Within r2SCAN+rVV10, CuBaKBr$_4$ [P2$_1$/m, No. 11] is found to have a field gradient Vzz (K) of -0.51 ×10²¹ V/m², a field gradient's asymmetry (K) of 0.32, a quadrupole coupling size (K) of 0.743 MHz, a highest NQR line (K) of 0.378 MHz, a field gradient Vzz (Ba) of 6.84 ×10²¹ V/m² and a field gradient's asymmetry (Ba) of 0.87.

TiSiC$_2$ [R3m, No. 160] (ordering with R3m symmetry, 38% of pairs unlike) was studied in PBEsol, where its volume equals 11.6 Å³ per atom.

Within HSE06, Re$_2$CuNaO$_8$ [C2/m, No. 12] is found to have a computed least direct gap of 2.15 eV, a computed band gap with spin-orbit coupling of 2.13 eV and a computed least direct gap with spin-orbit coupling of 2.13 eV.

Within r2SCAN+rVV10, ZnSr$_2$AsP [Cmc2$_1$, No. 36] (for T = 300 K) is found to have a median free path (heat carriers) of 22 nm, a median speed (heat carriers) of 2.3 km/s and a median lifetime (heat carriers) of 7.7 ps.

Zr$_5$Te$_4$(110) deposited on CaI$_2$(0001) was studied in r2SCAN+rVV10, where its shortest distance across equals 3.62 Å and its interface dipole equals 0.31 eV.

Hf$_3$GeO$_8$ [P$\bar{4}$3m, No. 215] was studied in r2SCAN, where its elastic constant (C11) equals 414 GPa, its elastic constant (C12) equals 166 GPa and its elastic constant (C44) equals 85.8 GPa.

Within SG4, Zn$_3$LiKO$_4$ [Cm, No. 8] (+0.5% (001) biaxial strain) is found to have a mean electron effective mass of 0.28 electron masses.

Within r2SCAN, NpLi$_7$O$_6$ [R3, No. 146] is found to have an effective density of valence states at 300 K of 1.9e+21 per cm³, a distance to the next valence band of its spin of 0.37 eV and a distance to the valence top of the other spin of 2.03 eV.

Within the RPA on the volume (on r2SCAN's orbitals), Co$_7$La$_2$ [R$\bar{3}$m, No. 166] is found to have a volume by the RPA of 15.50 Å³ per atom.

AlWTaTi [P4mm, No. 99] was studied in r2SCAN, where its computed band gap with spin-orbit coupling equals 0.00 eV.

Rh$_2$Mo [Cmcm, No. 63] was studied in r2SCAN, where its elastic constant (C11) equals 482 GPa, its elastic constant (C12) equals 195 GPa, its elastic constant (C13) equals 177 GPa, its elastic constant (C22) equals 505 GPa, its elastic constant (C23) equals 178 GPa and its elastic constant (C33) equals 547 GPa.

Within MGGAC, neutral antisite Y on the Cu sublattice (Y$_{Cu}$) in CuYF$_6$ [R$\bar{3}$, No. 148] (calculated in a cell of 32 atoms) is found to have a net spin moment of the cell of 6 μB and a largest spin moment on one atom of 1.264 μB.

Within HSE06, AcPm$_2$K$_3$Se$_6$ [C2/m, No. 12] (remark: 4f levels left out) is found to have a computed least direct gap of 3.19 eV, a computed band gap with spin-orbit coupling of 2.71 eV and a computed least direct gap with spin-orbit coupling of 3.13 eV.

Within r2SCAN, the 193Ir Mössbauer spectrum of AlIrMnV [F$\bar{4}$3m, No. 216] is found to have an isomer shift against Ir metal (Ir) of 1.10 mm/s and a quadrupole splitting (Ir) of 0.00 mm/s.

Within r2SCAN, Co4Cu3 [I4/mmm] is found to have a formation energy of 0.09 eV per atom.

Within r2SCAN, TaTmSr₂O₆ [P2₁/c] is found to have an electron Frohlich coupling of 2.76, an electron polaron binding of 198 meV, an electron polaron mass of 1.5 m_e and a mean longitudinal polar phonon of 69 meV.

Within r2SCAN, Ti$_4$GeC$_2$S [P$\bar{6}$m2, No. 187] (remark: metallic, and in good metals electrons carry most of the heat) is found to have an electronic thermal conductivity by Wiedemann Franz at 300 K of 21 W/(m K), a bulk over shear modulus of 1.38, a longitudinal sound speed of 8.14 km/s, a transverse sound speed of 4.94 km/s, a mean sound speed of 5.46 km/s, a Debye temperature of 693 K and a minimum lattice thermal conductivity of 1.8 W/(m K).

Within M06-SX, B2PSb [R3m] is found to have a computed band gap of 0.89 eV.

Within HSE06 + SOC, p-type conduction in C$_2$H$_2$N$_8$O$_3$Pb [C2/c, No. 15] is found to have a highest power factor over relaxation time (300 K) of 11 ×10¹⁰ W/(m K² s), a highest power factor over relaxation time (600 K) of 11 ×10¹⁰ W/(m K² s) and a highest power factor over relaxation time (900 K) of 9.9 ×10¹⁰ W/(m K² s).

Sn$_2$CuMgP$_4$ [I$\bar{4}$, No. 82] was studied in r2SCAN, where its interband ε2 (0.5 eV) equals 12, its interband ε2 (0.75 eV) equals 10, its interband ε2 (1 eV) equals 4.9, its interband ε2 (1.25 eV) equals 2.6, its interband ε2 (1.5 eV) equals 0.96 and its interband ε2 (2 eV) equals 2.1.

A substitutional Al impurity at the Ge site (Al$_{Ge}$) in Zn$_2$GeSiN$_4$ [P2$_1$, No. 4] (in equilibrium with the competing phases the host would decompose into) was studied in r2SCAN with HSE06 band edges (remark: further charges may be stable), where its formation energy with Fermi level at valence band top (charge 0) equals 2.20 eV and its formation energy with Fermi level at valence band top (charge -1) equals 2.80 eV.

CaIrB$_2$O$_6$ [R$\bar{3}$, No. 148] was studied in r2SCAN, where its mean Bader basin volume (Ca) equals 11.7 Å³, its mean Bader basin volume (Ir) equals 12.1 Å³, its mean Bader basin volume (B) equals 1.6 Å³ and its mean Bader basin volume (O) equals 13.2 Å³.

In$_7$Mg$_5$Ba [Imm2, No. 44] was studied in r2SCAN, where its colour CIELAB (L*) equals 89, its colour CIELAB (a*) equals -1, its colour CIELAB (b*) equals -2 and its colour CIELAB (C*) equals 2.

Within r2SCAN+rVV10, GaP(100) deposited on InPO$_4$(011) is found to have a shortest distance across of 1.96 Å.

Within r2SCAN, Rh$_3$NiMg$_4$ [R$\bar{3}$m, No. 166] is found to have a mean Bader charge (Mg) of 1.58 e, a mean Bader charge (Ni) of -1.07 e and a mean Bader charge (Rh) of -1.75 e.

Within r2SCAN+rVV10, Ca3SbP [Pnma] (at 600 K) is found to have a lattice thermal conductivity within one 100 nm grain (a) of 0.71 W/(m K), a lattice thermal conductivity within one 100 nm grain (b) of 0.83 W/(m K) and a lattice thermal conductivity within one 100 nm grain (c) of 0.69 W/(m K).

ScFePd4Ga2 [P4/mmm] was studied in r2SCAN, where its field gradient Vzz (Sc) equals 0.02 ×10²¹ V/m², its field gradient Vzz (Pd) equals -3.50 ×10²¹ V/m², its field gradient's asymmetry (Pd) equals 0.49, its quadrupole coupling size (Pd) equals 55.8 MHz and its highest NQR line (Pd) equals 16.0 MHz.

Ru$_5$Cr [Cm, No. 8] was studied in r2SCAN, where its mean Bader charge (Cr) equals 0.80 e and its mean Bader charge (Ru) equals -0.16 e.

Within PET-OMat-S (machine-learned potential), Ce2PdIn8 [P4/mmm] (at 2 GPa) is found to have a volume of 24.3 Å³ per atom.

Cu$_4$MgY(111) surface [F$\bar{4}$3m, No. 216] was studied in r2SCAN, where its surface energy equals 1.46 J/m².

Within r2SCAN, AuCr2Se4 [Fd-3m] (remark: metallic, and in good metals electrons carry most of the heat) is found to have a bulk over shear modulus of 4.30, a longitudinal sound speed of 3.91 km/s, a transverse sound speed of 1.65 km/s, a mean sound speed of 1.86 km/s, a Debye temperature of 200 K and a minimum lattice thermal conductivity of 0.52 W/(m K).

Within r2SCAN + SOC, Pt$_2$MoV [Cmmm, No. 65] is found to have an orbital moments (spins along a, V) of 0.015 μB, an orbital moments (spins along a, Mo) of -0.005 μB and an orbital moments (spins along c, V) of -0.002 μB.